{"formula": "SrMgSn₂", "sg": "Pnma", "xc": "r2SCAN", "imaginary part of the interband dielectric function at 3 eV": 18, "imaginary part of the interband dielectric function at 5 eV": 4.6}
{"formula": "Nb4InC3", "sg": "P63/mmc", "xc": "r2SCAN", "imaginary part of the interband dielectric function at 3 eV": 18, "imaginary part of the interband dielectric function at 5 eV": 12}
{"formula": "SrScPt₂Ga", "sg": "I4̄m2", "xc": "r2SCAN", "imaginary part of the interband dielectric function at 0.5 eV": 53, "imaginary part of the interband dielectric function at 0.75 eV": 24, "imaginary part of the interband dielectric function at 1 eV": 19, "imaginary part of the interband dielectric function at 1.25 eV": 21, "imaginary part of the interband dielectric function at 1.5 eV": 16, "imaginary part of the interband dielectric function at 2 eV": 12}
{"formula": "VFePd₄", "sg": "Pmmm", "xc": "r2SCAN", "imaginary part of the interband dielectric function at 0.5 eV": 79, "imaginary part of the interband dielectric function at 0.75 eV": 50, "imaginary part of the interband dielectric function at 1 eV": 39, "imaginary part of the interband dielectric function at 1.25 eV": 41, "imaginary part of the interband dielectric function at 1.5 eV": 45, "imaginary part of the interband dielectric function at 2 eV": 36}
{"formula": "Sr₂Pt₃CuZn₄", "sg": "P4̄m2", "xc": "r2SCAN", "imaginary part of the interband dielectric function at 0.5 eV": 65, "imaginary part of the interband dielectric function at 0.75 eV": 41, "imaginary part of the interband dielectric function at 1 eV": 41, "imaginary part of the interband dielectric function at 1.25 eV": 33, "imaginary part of the interband dielectric function at 1.5 eV": 23, "imaginary part of the interband dielectric function at 2 eV": 16}
{"formula": "VMnRuPt", "sg": "Pmmm", "xc": "r2SCAN", "imaginary part of the interband dielectric function at 3 eV": 24, "imaginary part of the interband dielectric function at 5 eV": 8.0}
{"formula": "VNiPt", "sg": "Pmmn", "xc": "r2SCAN", "imaginary part of the interband dielectric function at 3 eV": 24, "imaginary part of the interband dielectric function at 5 eV": 8.6}
{"formula": "TiTaMoGa", "sg": "P4mm", "xc": "r2SCAN", "imaginary part of the interband dielectric function at 3 eV": 23, "imaginary part of the interband dielectric function at 5 eV": 13}